DFT results

Within DFT-r2SCAN, the (010) face of As2 P1 Ru3 [Pnma] (remark: on (010), O next to Ru, H to As) is found to have a DFT-r2SCAN reaction barrier for H$_2$O dissociation starting from the free molecule and clean surface of 0.64 eV, a DFT-r2SCAN reaction barrier for H$_2$O dissociation from the adsorbed molecular precursor of 1.10 eV, a transition-state energy E$_{TS}$ for dissociative adsorption of H$_2$O (r²SCAN) of 0.64 eV and a DFT-r2SCAN energy of side-by-side H$_2$O dissociation products of 0.15 eV.